## Ag3YBr6 (Fm-3m)
MACE-MPA-0 (machine-learned potential) results
volume of the conventional unit cell (Z = 4): 1355 Å³
volume per atom: 33.89 Å³

## CsRbPb2Cl6 (P4/mmm)
DFT (PBEsol) results
volume of the conventional unit cell: 354.1 Å³
number of formula units Z: 1

## MgZnCdO3 (Cm)
SevenNet-0 (machine-learned potential) results
volume of the conventional unit cell (24 atoms): 329.7 Å³

## Ga3P2Sb (P3m1)
PET-OMAD-S (machine-learned potential) results
volume of the conventional unit cell: 136.0 Å³
number of formula units Z: 1

## Au2GeMoO6 (P-1)
r²SCAN+rVV10 results
volume of the conventional unit cell (Z = 4): 562.0 Å³
volume per atom: 14.05 Å³

## C28H28Cl2Sn2 (P-1)
r²SCAN+rVV10 results
volume of the conventional unit cell: 638.4 Å³
number of atoms in the cell: 60

## NbTe2Br2 (P-1)
rVV10 results
volume of the conventional unit cell (10 atoms): 300.5 Å³

## CdAl4P4Se (R3m)
optB86b-vdW results
volume of the conventional unit cell (hexagonal axes): 659.0 Å³
number of atoms in the cell: 30
volume per atom: 21.97 Å³

## ZnO (F-43m)
DFT (PBEsol) results
volume of the conventional unit cell (8 atoms): 94.26 Å³
volume per atom: 11.78 Å³

## In (Im-3m)
DFT (PBE) results
volume of the conventional unit cell: 55.45 Å³
number of atoms in the cell: 2

## PbSiCl6 (C2)
PBE+D3(BJ) results
volume of the conventional unit cell: 470.3 Å³
number of formula units Z: 2

## HgGa4As4Se (R3m)
hybrid DFT (HSE06) results
volume of the conventional unit cell (hexagonal axes, 30 atoms): 720.9 Å³

## AgRhS2 (R3m)
DFT (PBEsol) results
volume of the conventional unit cell (hexagonal axes, Z = 3): 211.2 Å³

## MgCd4Se5 (I-4)
r²SCAN-L results
volume of the conventional unit cell (20 atoms): 570.4 Å³

## ZnSO4 (I-4)
DFT (PBE) results
volume of the conventional unit cell: 191.5 Å³
number of atoms in the cell: 12

## CoPdPtNi (Pm)
EAM (force field) results
volume of the conventional unit cell (Z = 2): 102.9 Å³

## ordered In0.5Ga0.5N (P3m1)
DFT (PBE) results
volume of the conventional unit cell: 55.62 Å³
number of atoms in the cell: 4

## RbCrCl3 (Cmcm)
r²SCAN+U+rVV10 results
volume of the conventional unit cell (20 atoms): 514.4 Å³

## ordered AlSe0.5S0.5 (R3m)
DFT (LDA) results
volume of the conventional unit cell (hexagonal axes): 268.2 Å³
number of atoms in the cell: 12
volume per atom: 22.35 Å³

## Ba2H3NSe6 (P-62m)
DFT (PBE) results
volume of the conventional unit cell (12 atoms): 301.2 Å³

## Rb4TaNb3N8 (P-4)
SevenNet-l3i5 (machine-learned potential) results
volume of the conventional unit cell (16 atoms): 326.9 Å³

## SrPd2In3 (Cmcm)
DFT (r2SCAN) results
volume of the conventional unit cell: 550.8 Å³
number of formula units Z: 4

## In2BP2As (Cm)
DFT (PBEsol) results
volume of the conventional unit cell: 247.9 Å³
number of formula units Z: 2

## C18H20CdN6O8 (P-1)
r²SCAN+rVV10 results
volume of the conventional unit cell: 468.0 Å³
number of formula units Z: 1

## TiMoS2Te2 (P3m1)
r²SCAN+D3(BJ)-ATM results
volume of the conventional unit cell (6 atoms): 135.4 Å³

## CoAgSi2 (Pmn21)
MACE-MPA-0 (machine-learned potential) results
volume of the conventional unit cell (8 atoms): 119.7 Å³

## Na2MgSiSe4 (I-42m)
MACE-MPA-0 (machine-learned potential) results
volume of the conventional unit cell (Z = 2): 385.9 Å³
volume per atom: 24.12 Å³

## CuHg2AlTe4 (Pmn21)
DFT (r2SCAN) results
volume of the conventional unit cell (16 atoms): 498.7 Å³
volume per atom: 31.17 Å³

## Ta6Zn2GaAl3 (C2)
DFT (PBEsol) results
volume of the conventional unit cell: 385.3 Å³
number of atoms in the cell: 24
volume per atom: 16.05 Å³

## SrNiH6 (R-3m)
DFT (r2SCAN) results
volume of the conventional unit cell (hexagonal axes, Z = 3): 224.9 Å³

## RhBe16Sn15As32 (P2)
DFT (r2SCAN) results
volume of the conventional unit cell (Z = 1): 1408 Å³
volume per atom: 22.00 Å³

## Cu2C2N2SeS (Pm)
DFT (PBEsol) results
volume of the conventional unit cell (8 atoms): 142.6 Å³